Calculated properties

Calculations on MgZn4O5 in R-3m with r2SCAN meta-GGA yield a unit-cell volume (hexagonal axes) of 289.0 Å³, a number of formula units Z of 3 and a volume per atom of 9.632 Å³.